La₄CoBi (space group #12) / DFT (r2SCAN) / unit cell volume 741.6 Å³ / number of formula units Z 4 / volume per atom 30.90 Å³
V₄HfSiN₂ (space group #187) / r2SCAN+rVV10 / unit cell volume 96.12 Å³ / number of atoms in the cell 8